Computed values

LaMgPt2Ga in I-4m2, tetragonal
functional: DFT (r2SCAN)
B0: 108 GPa

ThIr2Si2 in P4/nmm, tetragonal
functional: DFT (r2SCAN)
B0: 204 GPa

MgCrP2O7 in C2
functional: r2SCAN+U
B0: 121 GPa

AgInSn in F-43m, cubic
functional: DFT-LDA
B0: 73 GPa

ZrNi2Si3 in I4/mmm
functional: DFT (PBEsol)
B0: 175 GPa

Sc2WRu5B2 in P4/mbm, tetragonal
functional: DFT (r2SCAN)
B0: 254 GPa

InAl3Sb2As2 in Cm, monoclinic
functional: MACE-MPA-0 (machine-learned potential)
B0: 53 GPa

BaSr2PdO5 in Immm
functional: PET-MAD-S 1.6 (machine-learned potential)
B0: 105 GPa

AgVMoS4 in Cmcm, orthorhombic
functional: r2SCAN+rVV10
B0: 79 GPa

strontium plumbate (SrPbO3) in R-3, rhombohedral
functional: DFT (r2SCAN)
B0: 105 GPa

Tl2Cu2TiSe4 in C2/m
functional: SevenNet-0 (machine-learned potential)
B0: 21 GPa

MnIr2Se4 in C2/m, monoclinic
functional: DFT (r2SCAN)
B0: 82 GPa

RuPtP in F-43m
functional: DFT (r2SCAN)
B0: 255 GPa

Ta2NbMo8 in C2/m, monoclinic
functional: PET-OMat-S (machine-learned potential)
B0: 233 GPa

YCu2Au4Al in R-3m, rhombohedral
functional: DFT (r2SCAN)
B0: 113 GPa

Ta2Mo3 in I4/mmm, tetragonal
functional: DFT (r2SCAN)
B0: 248 GPa